Computed values

When RuPd3Co2Si3 (Amm2) is calculated with rVV10 (remark: another spin order may be lower), the total magnetic moment is 2.13 μB/formula unit.

We ran r2SCAN+rVV10 on IrAsO4 (P21/c, #14) and found that its total magnetic moment is 0.00 μB/formula unit.

We ran HSE12s on V2Sn3Se10 (C2/m, #12) (remark: another spin order may be lower) and found that its total magnetic moment is 3.10 μB/formula unit.

When Mg(OH)F (Pnma, #62) is calculated with DFT-PBE, the total magnetic moment is 0.00 μB/formula unit.

When skutterudite CoAs3 is calculated with DFT-r2SCAN, the total magnetic moment is 0.00 μB/formula unit.

We ran BLYP on Fe4PtPd2Ni3 (P4mm, #99) (remark: another spin order may be lower) and found that its total magnetic moment is 13.75 μB/formula unit.

We ran r2SCAN+U on perovskite FeTiO3 (Pnma, #62) and found that its total magnetic moment is 0.00 μB/formula unit.

We ran DFT-r2SCAN on Ru4AlGe5 (Amm2, #38) (remark: another spin order may be lower) and found that its total magnetic moment is 2.19 μB/formula unit.

When CaBe5N4 (I-4, #82) is calculated with DFT-r2SCAN, the total magnetic moment is 0.00 μB/formula unit.

We ran DFT-r2SCAN on V4Zn2CN (P-3m1, #164) and found that its total magnetic moment is 0.00 μB/formula unit.

We ran r2SCAN+rVV10 on CaMnS2O8 (C2/m, #12) (remark: other calculations of this phase find no net moment) and found that its total magnetic moment is 5.00 μB/formula unit.

We ran r2SCAN+rVV10 on K2OsO2(OH)4 (I4/mmm, #139) and found that its total magnetic moment is 0.00 μB/formula unit.

We ran DFT-r2SCAN on LaAuAs (P4/nmm, #129) and found that its total magnetic moment is 0.00 μB/formula unit.

We ran r2SCAN+rVV10 on YScTe3 (Cmcm, #63) and found that its total magnetic moment is 0.00 μB/formula unit.

We ran DFT-r2SCAN on CsKAu2 (Fm-3m, #225) and found that its total magnetic moment is 0.00 μB/formula unit.

We ran DFT-r2SCAN on Sc3SbO7 (C2221, #20) and found that its total magnetic moment is 0.00 μB/formula unit.